When MnOF [Imma] (at 300 K) is calculated with r2SCAN+U, the κ_L along a in a single 100 nm grain is 14 W/(m·K), the phonon thermal conductivity in the b direction inside one 100 nm grain is 3.4 W/(m·K) and the lattice thermal conductivity along the c axis within a single 100 nm grain is 5.1 W/(m·K).
We ran r2SCAN on GeSi [P6̄m2] (for T = 300 K) and found that its κ_L along a in a single 100 nm grain is 23 W/(m·K), its phonon thermal conductivity in the b direction inside one 100 nm grain is 23 W/(m·K) and its lattice thermal conductivity along the c axis within a single 100 nm grain is 16 W/(m·K).
When Rb4Fe2O5 [C2/c] (at 300 K) is calculated with r2SCAN+U, the κ_L along a in a single 100 nm grain is 0.83 W/(m·K), the phonon thermal conductivity in the b direction inside one 100 nm grain is 0.66 W/(m·K) and the lattice thermal conductivity along the c axis within a single 100 nm grain is 0.92 W/(m·K).
When Al₂Be₃Si₆O₁₈ [P6/mcc] (for T = 600 K) is calculated with r2SCAN, the κ_L along a in a single 100 nm grain is 4.6 W/(m·K), the phonon thermal conductivity in the b direction inside one 100 nm grain is 4.6 W/(m·K) and the lattice thermal conductivity along the c axis within a single 100 nm grain is 6.2 W/(m·K).
When Bi₂PtRuZr₂ [I4̄2d] (for T = 600 K) is calculated with r2SCAN, the κ_L along a in a single 100 nm grain is 2.8 W/(m·K), the phonon thermal conductivity in the b direction inside one 100 nm grain is 2.8 W/(m·K) and the lattice thermal conductivity along the c axis within a single 100 nm grain is 2.6 W/(m·K).
When CaMnTiP₃O₁₂ [Cc] (for T = 300 K) is calculated with r2SCAN+U, the lattice thermal conductivity along the c axis within a single 100 nm grain is 1.4 W/(m·K).
When WCu₂O₄ [P1̄] (for T = 300 K) is calculated with r2SCAN, the κ_L along a in a single 100 nm grain is 1.4 W/(m·K), the phonon thermal conductivity in the b direction inside one 100 nm grain is 0.83 W/(m·K) and the lattice thermal conductivity along the c axis within a single 100 nm grain is 1.1 W/(m·K).
We ran r2SCAN on Cr₂Sr₅N₆ [C2/c] (for T = 300 K) and found that its κ_L along a in a single 100 nm grain is 1.4 W/(m·K), its phonon thermal conductivity in the b direction inside one 100 nm grain is 1.2 W/(m·K) and its lattice thermal conductivity along the c axis within a single 100 nm grain is 1.1 W/(m·K).